DFT results

## Ca₂AgAl₇ [P-4m2]
r²SCAN results
cell volume (Z = 1): 207.5 Å³
volume per atom: 20.75 Å³

## CO₂ (carbon dioxide) [Pbcn]
HSE06+D3 results
remark: doubtful: two programs disagree under rVV10
cell volume (12 atoms): 187.0 Å³

## cubic perovskite strontium chromite
r²SCAN results
unit cell volume (5 atoms): 55.35 Å³

## B₂AsSb [R3m]
PET-OMAD-S (machine-learned potential) results
volume of the conventional unit cell (hexagonal axes): 188.5 Å³
number of atoms in the cell: 12

## Mg₄RhPd₂Ag [R-3m]
PET-OMat-S (machine-learned potential) results
conventional cell volume (hexagonal axes): 393.6 Å³
number of atoms in the cell: 24

## TaRuCo₂ [P4/mmm]
LDA results
cell volume V (4 atoms): 48.94 Å³

## CaScCu₂Ge₂ [P-3m1]
HSE results
unit-cell volume: 111.2 Å³
number of formula units Z: 1
volume per atom: 18.53 Å³

## Na₂HgCl₃ [P-3m1]
WC results
unit cell volume (6 atoms): 140.7 Å³

## NaCu2LaSb2 [P-3m1]
r²SCAN results
unit cell volume: 144.4 Å³
number of formula units Z: 1

## PbZn₃Se₂Te₂ [Cm]
PBEsol+D3(BJ) results
cell volume V (16 atoms): 437.7 Å³

## Cs2SrMnI4Br2 [I4/mmm]
GGA-PBEsol results
volume of the unit cell: 808.3 Å³
number of formula units Z: 2

## Cs2Sr2STe2 [C2/m]
GGA-PBEsol results
unit cell volume (Z = 2): 625.2 Å³

## Ge2WO7 [Immm]
r2SCAN+rVV10 results
volume of the conventional unit cell: 244.8 Å³
number of atoms in the cell: 20

## Cu₄Al [P2₁3]
r²SCAN results
unit cell volume: 243.8 Å³
number of formula units Z: 4

## Sc₆Pd₃LiAg₂ [Immm]
GGA-PBEsol results
unit cell volume: 437.2 Å³
number of atoms in the cell: 24

## CsNiO₂ [Cmce]
r2SCAN+U results
unit cell volume: 1311 Å³
number of atoms in the cell: 64
volume per atom: 20.49 Å³